Computed values

According to r²SCAN, Cr₂ScAgO₈ in I4̄m2, no. 119 has a vibrational entropy (50 K) of 23 J/(mol K), a vibrational entropy (100 K) of 78 J/(mol K), a vibrational entropy (200 K) of 181 J/(mol K), a vibrational entropy (298 K) of 263 J/(mol K), a vibrational entropy (600 K) of 437 J/(mol K) and a vibrational entropy (1000 K) of 581 J/(mol K).

At the r²SCAN level, Ti₂CN in R3̄m, no. 166 shows a vibrational entropy (50 K) of 0.8 J/(mol K), a vibrational entropy (100 K) of 7.2 J/(mol K), a vibrational entropy (200 K) of 30.4 J/(mol K), a vibrational entropy (298 K) of 54.8 J/(mol K), a vibrational entropy (600 K) of 112.0 J/(mol K) and a vibrational entropy (1000 K) of 160.0 J/(mol K).

According to r²SCAN, ordered PtGe₀.₂₅Si₀.₇₅ in Pm, no. 6 has an energy above hull of 11 meV/atom, a cohesive energy of 5.71 eV/atom, a states at Fermi level of 0.23 per eV per atom, an unenhanced Sommerfeld coefficient of 1.08 mJ/(mol K²), a density of 12.61 g/cm³ and a formation energy with spin-orbit coupling of -0.603 eV/atom.

According to r2SCAN+U, V₂La₅O₁₂ in C2, no. 5 has a vibrational entropy (50 K) of 30 J/(mol K), a vibrational entropy (100 K) of 108 J/(mol K), a vibrational entropy (200 K) of 277 J/(mol K), a vibrational entropy (298 K) of 418 J/(mol K), a vibrational entropy (600 K) of 712 J/(mol K) and a vibrational entropy (1000 K) of 944 J/(mol K).

According to PET-MAD, harmonic, on a structure that the potential relaxed and DFT didn't, Sb₃Te₅ in P3̄m1, no. 164 has a ratio of the lowest phonon gap's upper edge to its lower (1 if there is no gap) by a learned potential of 1, a zero-point energy by a learned potential of 16.5 meV per atom and a vibrational entropy at 298 K by a learned potential of 386.4 J/(mol K).

At the PET-OMAD-S (machine-learned potential) level, InS in Pnnm, no. 58 shows a mean linear thermal expansion coefficient at 300 K of 15.19 10⁻⁶/K, a mean Grüneisen parameter at 300 K of 0.673, a heat capacity at constant pressure at 300 K of 47.00 J/(mol K) and an entropy at 298.15 K of 71.32 J/(mol K). In experiments on it, the heat capacity is 48.1 J/(mol K) (298 K) and the standard entropy is 67 J/(mol K) (298.15 K).

According to r²SCAN, Ta₃Zr in Cmmm, no. 65 has an energy above hull of 106 meV/atom, a cohesive energy of 7.29 eV/atom, a states at Fermi level of 1.39 per eV per atom, an unenhanced Sommerfeld coefficient of 13.12 mJ/(mol K²), a density of 13.77 g/cm³ and a formation energy with spin-orbit coupling of 0.095 eV/atom.

At the r²SCAN level, Cr₂Sc₂Ge₂C in C2/m, no. 12 shows an energy above hull of 46 meV/atom, a cohesive energy of 4.86 eV/atom, a states at Fermi level of 0.38 per eV per atom, an unenhanced Sommerfeld coefficient of 6.23 mJ/(mol K²) and a density of 5.45 g/cm³.

According to r²SCAN, Y3Sc7Pt4 in C2/m has an energy above hull of 75 meV/atom, a cohesive energy of 5.35 eV/atom, a states at Fermi level of 1.14 per eV per atom, an unenhanced Sommerfeld coefficient of 37.5 mJ/(mol K²), a density of 7.14 g/cm³ and a formation energy with spin-orbit coupling of -0.832 eV/atom.

According to r²SCAN, Na(O2)4 in R-3m has an energy above hull of 19 meV/atom, a cohesive energy of 2.93 eV/atom, a states at Fermi level of 0.04 per eV per atom, an unenhanced Sommerfeld coefficient of 0.81 mJ/(mol K²) and a density of 1.86 g/cm³.

According to r2SCAN, quasi-harmonic to first order, at constant pressure, with the electrons' part, if any, Ti₄Cu₃CaO₁₂ in Im3̄, no. 204 has a heat capacity at constant pressure at 300 K by r2SCAN of 396 J/(mol K).

According to r²SCAN, amorphous Ni50B33Mo17 (remark: a learned potential made the glass) has a vibrational entropy at 300 K of 2.77 k_B per atom and a zero-point energy of 56.3 meV/atom.